DFT results

- Zr4TiPt (Amm2): PET-OMat-S (machine-learned potential) unit cell volume 245.6 Å³, number of formula units Z 2
- monoclinic VNi6Pt2 (C2/m): r²SCAN unit cell volume (18 atoms) 214.2 Å³
- Sc4CoGe (P4/mcc): r²SCAN unit cell volume 241.0 Å³, number of atoms in the cell 12
- tetragonal Ti2Ru3RhAl2 (P4/mmm): GGA-PBEsol unit cell volume (8 atoms) 109.3 Å³, volume per atom 13.66 Å³
- tetragonal Cu2GaAlTe4 (I-4): PET-MAD-S 1.6 (machine-learned potential) unit cell volume 438.8 Å³, number of formula units Z 2
- tetragonal Ga2NAs (P-4m2): r²SCAN unit cell volume (Z = 2) 130.4 Å³
- orthorhombic MnRhPtNi (Pmmm): r²SCAN (remark: doubtful) unit cell volume 53.65 Å³, number of atoms in the cell 4, volume per atom 13.41 Å³
- hexagonal Ni4GeSn (P-6m2): GGA-PBEsol unit cell volume 74.96 Å³, number of atoms in the cell 6, volume per atom 12.49 Å³
- monoclinic KLi2LaAs2 (C2/m): r²SCAN unit cell volume (Z = 2) 297.1 Å³
- TaNbBi2 (Cm): GGA-PBE unit cell volume 372.0 Å³, number of formula units Z 4
- Ta (Im-3m): GGA-PBE unit cell volume (2 atoms) 36.58 Å³, volume per atom 18.29 Å³
- monoclinic AlB7N8 (Cm): GFN1-xTB (tight binding) unit cell volume 208.6 Å³, number of atoms in the cell 32
- orthorhombic Y4HfZrO10 (Amm2): SevenNet-0 (machine-learned potential) unit cell volume (32 atoms) 510.8 Å³, volume per atom 15.96 Å³
- L12 Pt3Zn (Pm-3m): GGA-PBE unit cell volume 60.65 Å³, number of formula units Z 1
- tetragonal MoRh6Sn (P4/mmm): r²SCAN unit cell volume (8 atoms) 116.9 Å³
- Hg5S3Te2 (Imm2): Stillinger-Weber (force field) unit cell volume 563.7 Å³, number of atoms in the cell 20